Calculations on Ti₃ON in Imm2 with r²SCAN yield a density of 5.15 g/cm³, an energy above competing phases of 56 meV/atom, a cohesive energy of 6.28 eV/atom and a states at Fermi level of 0.68 per eV per atom. Calculations on GeTe₂ (germanium ditelluride) in I4̄2d with strained cells' levels (r²SCAN, without spin-orbit coupling) yield a holes' deformation potential of 2.9 eV.